## Pr3AlC [Pm-3m]
r2SCAN results
remark: doubtful: the cells may be in different spin or electronic states, so their differences needn't come from the stated change; another spin order may be lower
magnetic moment per formula unit: 6.27 μB

## Ni3Pd [P6_3/mmc]
PBE results
net magnetic moment: 2.36 μB per formula unit

## GeNb3Se3 [P6_3/m]
PBEsol results
total spin moment per formula unit: 0.00 μB

## ZnPt(CN)2 [I4/mmm]
r2SCAN results
magnetic moment: 0.00 μB/formula unit

## Co3Ni [P-6m2]
r2SCAN results
total magnetic moment: 6.07 μB per formula unit

## Eu2C6S [P-3m1]
r2SCAN results
net magnetic moment: 14.04 μB/formula unit

## L21 FeCo2Ge
PBE results
magnetic moment: 5.47 μB/formula unit

## ZrCuSi [Pnma]
r2SCAN results
total magnetic moment per formula unit: 0.00 μB

## RbWO3 [Pm-3m]
r2SCAN results
remark: the magnetic order is undecided
net magnetic moment: 0.11 μB per formula unit

## Sn6SiO8 [P6_3mc]
r2SCAN results
total magnetic moment: 0.00 μB per formula unit

## NaLi2PO4 [Cmc2_1]
r2SCAN results
total spin moment per formula unit: 0.00 μB

## Hg3In [Pm-3m]
PBEsol results
net magnetic moment: 0.00 μB per formula unit

## double perovskite Ba2ZnMoO6
r²SCAN+U results
total magnetic moment: 0.00 μB per formula unit

## Ti2Se3S [R-3m]
r2SCAN results
magnetic moment: 0.00 μB/formula unit

## Au4Tl2Si [C2/m]
r2SCAN results
total magnetization per formula unit: 0.00 μB

## GeSiN2S [Cc]
r²SCAN+rVV10 results
net magnetic moment: 0.00 μB per formula unit

## Li7CuGe2 [R-3m]
PBE results
magnetic moment: 0.00 μB/formula unit

## Co5WSi4 [P4/mmm]
BEEF-vdW results
remark: another spin order may be lower
net magnetic moment: 2.64 μB per formula unit

## Ba2ZrTiO6 [P4mm]
HSE06 results
total magnetic moment per formula unit: 0.00 μB

## InSb3S6 [C2/m]
r²SCAN+rVV10 results
net magnetic moment: 0.00 μB per formula unit

## Hf2Te [C2/m]
vdW-DF-cx results
magnetic moment: 0.00 μB/formula unit

## Mg2RuSi2 [C2/m]
r²SCAN+rVV10 results
total spin moment per formula unit: 0.00 μB

## YInTeSe [R3m]
r2SCAN results
magnetic moment: 0.00 μB per formula unit

## La3GdIn4 [P4/mmm]
PBEsol results
remark: another spin order may be lower
net magnetic moment: 7.12 μB per formula unit